DFT results

Y3BO6 (Cmc21), (221) surface by r2SCAN => surface energy 1.10 J/m2